Calculated properties

compound & symmetry & case & functional & remark & result \\
\hline
guyanaite (CrO2H) & Pnnm & - & PBE & - & calculated least direct gap 1.73 eV \\
Ni2 Np2 Sn1 & P4/mbm & - & r²SCAN & - & calculated band gap 0.00 eV \\
F6 Na1 Rh1 & R-3 & - & r²SCAN & - & volume 14.1 Å³/atom \\
Ba1 O7 U2 & I4/mmm & - & r2SCAN+rVV10 & - & bulk modulus 76 GPa \\
Cl1 Cu1 Sb1 & P-3m1 & - & HSE06 & - & calculated band gap 1.37 eV \\
Ca2 Mg1 O6 Te1 & P-1 & - & r²SCAN & - & volume 13.0 Å³/atom \\
C1 Hf1 N2 Ti2 & I4/mmm & - & PBEsol & - & elastic constant C33 641.2 GPa; elastic constant C44 178.6 GPa; Drude plasma energy (mean over directions) 6.240 eV; Drude plasma energy (in the basal plane) 6.081 eV; Drude plasma energy (along c) 6.545 eV; resistivity times mean free path, ρλ (mean over directions) 8.383 10⁻¹⁶ Ω m² \\
Ba3 In2 O9 U1 & P-3m1 & - & r2SCAN+rVV10 with independent particles and HSE06's gap, where absorption reaches 1 per μm & by direct transitions alone, 0.88 eV above the indirect gap & photon energy at which absorption reaches 1 per μm 4.08 eV \\
As1 K1 S2 & Cc & - & HSE06 & - & calculated band gap 2.73 eV \\
bis(dimethylamino)dimethylgermane at 150 °C & - & - & PySCF (B3LYP, small basis) & - & saddle energy on oxide 0.13 eV; reaction energy on oxide -0.63 eV; log10 of the selectivity for oxide 13.5 \\
Bi2 O4 Sr1 & C2/m & freestanding sheet, layer count 1 & PBE+D3(BJ) & - & cleavage energy 0.45 J/m2 \\
In1 Na1 Se2 & R-3m & P = 1 GPa & PBEsol & - & shear modulus (Hill average) 27.11 GPa; Young's modulus (Hill average) 68.14 GPa; elastic constant C11 95.09 GPa; elastic constant C12 32.91 GPa; elastic constant C13 26.59 GPa \\